First-principles data

SSiTe (I212121, no. 24) (temperature: 300) was studied in Boltzmann equation in r2SCAN+rVV10, where its direction-averaged lattice thermal conductivity κL at 300 K from dispersion-corrected r2SCAN equals 3.8 W/(m·K), its lowest principal lattice thermal conductivity at 300 K from the phonon Boltzmann equation with r2SCAN force constants equals 3.12 W/(m·K), its ratio of largest to smallest principal lattice thermal conductivity at 300 K from the phonon Boltzmann equation at the r²SCAN level equals 1.55, its mean phonon Γ/ω at 300 K (r2SCAN BTE) equals 0.95 % and its ratio of coherence conductivity κc to total lattice thermal conductivity κL at 300 K (BTE with the r2SCAN functional) equals 1.37 %.
Within Boltzmann equation in r2SCAN+rVV10, Y3InTe2 (C2/m) (temperature: 300) (remark: without scattering by electrons; metallic, and in good metals electrons carry most of the heat; the lattice part leaves out scattering by electrons, so may be too high) is found to have a direction-averaged lattice thermal conductivity κL at 300 K from dispersion-corrected r2SCAN of 11.4 W/(m·K), a lowest principal lattice thermal conductivity at 300 K from the phonon Boltzmann equation with r2SCAN force constants of 9.93 W/(m·K) and a ratio of largest to smallest principal lattice thermal conductivity at 300 K from the phonon Boltzmann equation at the r²SCAN level of 1.27.